Simulation summary

Crystal & Symmetry & Functional & Remark & Net magnetic moment [μB/formula unit] \\
\hline
beta-Li$_{3}$AsO$_{4}$ & - & r²SCAN+rVV10 & - & 0.00 \\
ZrFeRh$_{4}$ & F$\bar{4}$3m & PBEsol & another spin order may be lower & 4.21 \\
CsWS$_{3}$ & C2/m & r²SCAN+rVV10 & - & 0.00 \\
FeWN$_{2}$ & P6$_{3}$/mmc & r²SCAN & - & 4.0 \\
Ti$_{2}$NiPt$_{5}$ & Pmm2 & r²SCAN & - & 0.00 \\
In$_{2}$TiO$_{5}$ & C2 & optB86b-vdW & - & 0.00 \\
Li2NdIn & Fm-3m & r²SCAN & 4f moments left out & 0.00 \\
LiTl2FeCl6 & P21/c & r²SCAN+U+rVV10 & - & 0.00 \\
MoAu3 & Pmmn & WC & another spin order may be lower & 0.87 \\
BeMn$_{3}$O$_{6}$ & R3 & LDA+U & another spin order may be lower & 1.0 \\
LiNbSi$_{2}$O$_{7}$·3H$_{2}$O & P1 & r²SCAN & - & 0.00 \\
SrLa$_{8}$Ir$_{4}$ & I4/m & r²SCAN & - & 0.00 \\
LuNi$_{4}$As$_{2}$ & P4$_{2}$/mnm & r²SCAN & - & 0.00 \\
SrAl2C2 & P63/mmc & r²SCAN & - & 0.00 \\
MoGaO$_{4}$ & I4$_{1}$md & optB88-vdW & other calculations of this phase find no net moment & 0.81 \\
Mo4ReS9Te & Cm & r²SCAN & another spin order may be lower & 0.57 \\
Ni$_{3}$In$_{2}$ & Pnma & r²SCAN & - & 0.00 \\
Li$_{4}$GaF$_{7}$ & P$\bar{1}$ & r²SCAN+rVV10 & - & 0.00 \\
MgHf$_{2}$CoNi$_{2}$Sb$_{3}$ & P3m1 & r²SCAN & - & 0.00 \\
BiNi$_{2}$O$_{4}$ & Fd$\bar{3}$m & r²SCAN+U & - & 3.16 \\
La3Si4 & Immm & r²SCAN & - & 0.60 \\
Y3IrO & Cmcm & r²SCAN & - & 0.00 \\
Hf$_{5}$Al$_{3}$C & P6$_{3}$/mcm & r²SCAN & - & 0.00 \\
Ta14NbSn & Cmmm & r²SCAN & - & 0.00 \\
GdRh$_{2}$Si$_{2}$ & I4/mmm & vdW-DF3-opt2 & in its own antiferromagnetic order & 0.00 \\
2H-VTe2 & P63/mmc & SCAN & other calculations of this phase find no net moment & 1.02 \\
Ti$_{2}$SnN & P6$_{3}$/mmc & OFR2 & - & 0.00 \\
CsCr$_{2}$F$_{6}$ & Imma & HSE06 & - & 7.00 \\
Ca$_{2}$NiCuAs$_{2}$ & P$\bar{6}$m2 & HSE06 & - & 0.16 \\
Mg$_{2}$Zn$_{2}$Ta$_{2}$O$_{9}$ & P$\bar{3}$c1 & HSE06 & - & 0.00 \\
CdGa$_{2}$SnAs$_{4}$ & I$\bar{4}$ & r²SCAN & - & 0.00 \\
MnAl2 & P6/mmm & LDA+SOC & not the ground state & 1.79 \\